Computed values

Calculations on CsSe<sub>2</sub> (C2/c) with r2SCAN+rVV10 yield a distance to the convex hull of 10 meV atom⁻¹, a cohesive energy E<sub>c</sub> of 2.91 eV/atom, a total DOS at the Fermi energy of 0.06 per eV per atom, a bare linear specific-heat coefficient γ<sub>b</sub> of 0.39 mJ/(mol K²) and a density of 4.58 g/cc.